Simulation summary

Within r2SCAN, triclinic Ag2NbRbS4 (space group P-1) is found to have a calculated least direct gap of 2.15 eV.

Within HSE06, cubic F6K2LiLu (space group Fm-3m) is found to have a calculated least direct gap of 9.10 eV.

Within r2SCAN+rVV10, rhombohedral Ba3Ir2O9 (space group R-3m) is found to have a calculated least direct gap of 0.77 eV.

Within HSE06, rhombohedral SbSe3Tl3 (space group R3m) is found to have a calculated least direct gap of 0.74 eV and a calculated band gap with spin-orbit coupling of 0.48 eV.

Within HSE06, monoclinic O8Sr3Ta2 (space group Pm) is found to have a calculated least direct gap of 4.97 eV.

monoclinic AuKO8S2 (space group C2/c) was studied in r2SCAN+rVV10, where its calculated least direct gap equals 2.00 eV.

orthorhombic P2RbSe6Tl (space group Imm2) was studied in HSE06, where its calculated least direct gap equals 1.58 eV.

Within HSE06, triclinic Ge2LiNa3O6 (space group P1) is found to have a calculated least direct gap of 5.29 eV.

LuNiOsH6 (space group R3m) was studied in r2SCAN, where its calculated least direct gap equals 0.66 eV.

Within r2SCAN, triclinic Cd3La2O12Sn3 (space group P-1) is found to have a calculated least direct gap of 1.82 eV.

tetragonal CsLiO4W (space group I-4) was studied in r2SCAN, where its calculated least direct gap equals 5.32 eV.

Within r2SCAN+U, rhombohedral AlCrO3 (space group R-3) is found to have a calculated least direct gap of 3.84 eV.